DFT results

With HSE06, we obtain for Al2Zn3SeS5 [R3, rhombohedral] a theoretical min. direct gap of 3.47 eV and a theoretical E_gap with SO coupling of 3.41 eV.
Calculations on scheelite-type MoRaO4 with r²SCAN yield an energy above the convex hull of 0.0 meV/atom, a cohesive energy E_c of 5.79 eV per atom, a ρ of 5.97 g cm⁻³ and a ΔE_f with SOC of -2.710 eV per atom.
With r²SCAN, we obtain for Ca4Al amorphous alloy (remark: a learned potential made the glass; this method failed its lab check) a κ_e + κ_L at 100 K of 2.38 W/mK, a κ_e + κ_L at 150 K of 3.41 W/mK, a κ_e + κ_L at 200 K of 4.41 W/mK, a κ_e + κ_L at 250 K of 5.39 W/mK, a κ_e + κ_L at 400 K of 8.31 W/mK and a κ_e + κ_L at 500 K of 10.2 W/mK.
With r²SCAN+D3(BJ), we obtain for Zn4Te3Se [R-3m] a m_h* (harmonic average over directions) of 0.367 m_e and an excess enthalpy over a mechanical mixture of R-3m ZnTe and R-3m ZnSe of 8.272 meV/atom.
With r²SCAN, we obtain for Pt2Ni3Fe2 [C2/m, monoclinic] a ρλ figure of merit along the worst transport axis of 12.9 ×10⁻¹⁶ Ω m² and a degree of transport spin polarisation of 59 %.
With r²SCAN, we obtain for CoMg2N2 [C2/m, monoclinic] a C46 of -1.8 GPa.
Calculations on I4/m Nb5Se4(100) on Fm-3m KBr(100) with r²SCAN+rVV10 yield a closest atomic contact across the interface of 2.93 Å and an interface dipole (ID) of 1.28 eV.
With an optimally tuned hybrid (PBE-based), we obtain for CdHf(BO3)2 [R-3] a tuned fraction of short-range exact exchange of 31.2 % and a spatial spread of the Wannier orbital on which the hybrid functional is tuned of 0.91 Å².
Calculations on Ti4ZrHf3Ge4 [Amm2, orthorhombic] with r²SCAN yield a formation energy per atom of -0.74 eV per atom.
With r²SCAN, we obtain for a random alloy of Sc0.75Mg0.25Pd3 [Pm-3m] a formation energy per atom of -0.77 eV per atom.
With r²SCAN, we obtain for CoMn2 [Pnma, orthorhombic] a C44 of 88.5 GPa, a C55 of 17.2 GPa and a C66 of 51.4 GPa.
With LDA, we obtain for Nb4C5 [I4/m, tetragonal] a N(E) within ~0.4 eV of E_F of 0.409 states/eV per atom.
Calculations on TiCs2OF4 [Cmcm, orthorhombic] with r²SCAN yield a mean Bader atomic volume of cesium of 34.5 Å^3, a mean Bader atomic volume of titanium of 7.9 Å^3, a mean Bader atomic volume of oxygen of 18.6 Å^3 and a mean Bader atomic volume of fluorine of 16.9 Å^3.
With r²SCAN, we obtain for La2RuAu [P2/m] a formation energy per atom of -0.52 eV per atom.
Calculations on Bi2Al4O9 (010) on top of monoclinic Ga2O3 (100) with r²SCAN+rVV10 yield an ideal work of separation of 0.35 J/m^2, a closest atomic contact across the interface of 2.08 Å and an interface dipole (ID) of -0.95 eV.
With r²SCAN-L, we obtain for Tl2TeI6 [P21/c, monoclinic] a formation energy per atom of -0.44 eV per atom.